a learned potential (on structures that it relaxed and DFT didn't) gives alpha-quartz GeO₂ (space group P3₁21, no. 152) (ion: O, by: vacancy, directions: 3) a ML-potential V_O diffusion barrier E_mig for transport in all three directions of 2.49 eV.